Computed values

Within r²SCAN+rVV10, the fcc Au (111)/fergusonite PrNbO4 (22-1) interface is found to have a smallest cross-interface atomic separation of 2.17 Å and a dipole-induced potential shift at the interface of 0.522 eV.

Within GGA-PBEsol, trigonal Ge3Hg4SiTe4 (space group P3m1) (-2.25% isotropic strain within the (0001) plane) (remark: doubtful) is found to have an elastic strain energy of 4.803 meV/atom.

Within r²SCAN+rVV10, the MAX-phase Ti2AlN (0001)/orthorhombic BaZnF4 (110) interface (remark: this method failed a lab check: work of separation) is found to have a separation work of 2.23 J/m².

Within r²SCAN, Sr5ZnGa6S15 (space group Ama2) is found to have an electron DOS effective mass of 0.40 m0, an effective DOS Nc (T = 300 K) of 6.2e+18 cm⁻³, an energy difference between the first and second conduction bands of 0.37 eV, a mh of 2.4 m0, a density of states effective mass of holes of 4.0 m0 and a 300 K effective density of valence-band states NV of 2e+20 cm⁻³.